DFT results

r2SCAN meta-GGA predicts that filled skutterudite SrRu$_{4}$Sb$_{12}$ has a states at Fermi level with spin-orbit coupling of 0.45 per eV per atom.